Computed values

Q: What does r²SCAN shifted to the HSE06 gap give for Pt2SeS (space group P-4m2)?
A: The refractive index in the long-wavelength limit is 3.34, the high-frequency dielectric constant is 11.2, the n(589 nm) is 3.97, the long-wavelength refractive-index anisotropy is 0.598, the birefringence at 589 nm is 1.151 and the E_onset (direct absorption, α = 1/μm) is 1.90 eV.

Task: estimate the r²SCAN+U shifted to the HSE06 gap result for Zn3Co2Fe12O24 (space group Imm2).
Answer: refractive index in the long-wavelength limit 2.27, high-frequency dielectric constant 5.17, n(589 nm) 3.00, long-wavelength refractive-index anisotropy 0.074, birefringence at 589 nm 0.732 and E_onset (direct absorption, α = 1/μm) 2.11 eV

Task: estimate the r²SCAN+rVV10 shifted to the HSE06 gap result for K3NdAc2Te6 (space group C2/m).
Answer: refractive index in the long-wavelength limit 2.40, high-frequency dielectric constant 5.75, n(589 nm) 2.65, long-wavelength refractive-index anisotropy 0.138, birefringence at 589 nm 0.227 and E_onset (direct absorption, α = 1/μm) 2.79 eV

Task: estimate the r²SCAN+rVV10 shifted to the HSE06 gap result for C10H7BF2N2O2 (space group P-1).
Answer: refractive index in the long-wavelength limit 1.84, high-frequency dielectric constant 3.39, n(589 nm) 1.96, long-wavelength refractive-index anisotropy 0.696, birefringence at 589 nm 0.918 and E_onset (direct absorption, α = 1/μm) 3.22 eV

Task: estimate the r²SCAN+U+rVV10 shifted to the HSE06 gap result for NaMnInCl4 (space group P21/m).
Answer: refractive index in the long-wavelength limit 1.84, high-frequency dielectric constant 3.40, n(589 nm) 1.90, long-wavelength refractive-index anisotropy 0.073, birefringence at 589 nm 0.082 and Abbe number (νd) 22

Q: What does r²SCAN shifted to the HSE06 gap give for Li3RuCl8 (space group C222)?
A: The refractive index in the long-wavelength limit is 2.42, the high-frequency dielectric constant is 5.88, the n(589 nm) is 1.92, the long-wavelength refractive-index anisotropy is 0.491, the birefringence at 589 nm is 1.343 and the E_onset (direct absorption, α = 1/μm) is 0.92 eV.

Task: estimate the r²SCAN+U shifted to the HSE06 gap result for Fe2V4O13 (space group P21/c).
Answer: refractive index in the long-wavelength limit 2.07, high-frequency dielectric constant 4.30, n(589 nm) 2.17, long-wavelength refractive-index anisotropy 0.047, birefringence at 589 nm 0.048 and Abbe number (νd) 15

Task: estimate the r²SCAN shifted to the HSE06 gap result for Sr3LuRhO6 (space group R-3c).
Answer: refractive index in the long-wavelength limit 2.04, high-frequency dielectric constant 4.16, n(589 nm) 2.09, long-wavelength refractive-index anisotropy 0.118, birefringence at 589 nm 0.132 and Abbe number (νd) 31

Task: estimate the r²SCAN shifted to the HSE06 gap result for P2O5 (space group P41212).
Answer: refractive index in the long-wavelength limit 1.67, high-frequency dielectric constant 2.80, n(589 nm) 1.69, long-wavelength refractive-index anisotropy 0.003, birefringence at 589 nm 0.002 and Abbe number (νd) 92
When P2O5 (tetragonal) is measured, the size of the birefringence is 0.025. When P2O5 (orthorhombic, Pnma) is measured, the refractive index is 1.545 (form of density 3.0 g/cm3).

Q: What does r²SCAN shifted to the HSE06 gap give for Ca3Mn2Cu2As4 (space group P-3m1)?
A: The refractive index in the long-wavelength limit is 3.23, the high-frequency dielectric constant is 10.4, the n(589 nm) is 4.00, the long-wavelength refractive-index anisotropy is 0.135, the birefringence at 589 nm is 0.034 and the E_onset (direct absorption, α = 1/μm) is 1.56 eV.

Q: What does r²SCAN+rVV10 shifted to the HSE06 gap give for C6H8N2O4 (space group P21/c)?
A: The refractive index in the long-wavelength limit is 1.91, the high-frequency dielectric constant is 3.67, the n(589 nm) is 2.16, the long-wavelength refractive-index anisotropy is 0.497, the birefringence at 589 nm is 0.901 and the Abbe number (νd) is 3.0.

Task: estimate the r²SCAN+U shifted to the HSE06 gap result for Mg30CrVO32 (space group P4/mmm).
Answer: refractive index in the long-wavelength limit 1.70, high-frequency dielectric constant 2.89, n(589 nm) 1.72, long-wavelength refractive-index anisotropy 0.005, birefringence at 589 nm 0.006 and Abbe number (νd) 64

Task: estimate the r²SCAN+rVV10 shifted to the HSE06 gap result for LaInTe2 (space group R3m).
Answer: refractive index in the long-wavelength limit 3.13, high-frequency dielectric constant 9.78, n(589 nm) 4.00, long-wavelength refractive-index anisotropy 0.243, birefringence at 589 nm 0.616 and E_onset (direct absorption, α = 1/μm) 1.86 eV

Q: What does r²SCAN+U shifted to the HSE06 gap give for Ca2MnO3(PO4) (space group Cm)?
A: The refractive index in the long-wavelength limit is 1.83, the high-frequency dielectric constant is 3.34, the n(589 nm) is 1.88, the long-wavelength refractive-index anisotropy is 0.070, the birefringence at 589 nm is 0.078 and the Abbe number (νd) is 20.

Q: What does r²SCAN+rVV10 shifted to the HSE06 gap give for YInTe2 (space group R3m)?
A: The refractive index in the long-wavelength limit is 3.17, the high-frequency dielectric constant is 10.1, the n(589 nm) is 4.33, the long-wavelength refractive-index anisotropy is 0.278, the birefringence at 589 nm is 1.028 and the E_onset (direct absorption, α = 1/μm) is 2.08 eV.

Q: What does r²SCAN shifted to the HSE06 gap give for SrBi6O4(PO4)4 (space group P-1)?
A: The refractive index in the long-wavelength limit is 2.01, the high-frequency dielectric constant is 4.04, the n(589 nm) is 2.06, the long-wavelength refractive-index anisotropy is 0.046, the birefringence at 589 nm is 0.051 and the Abbe number (νd) is 32.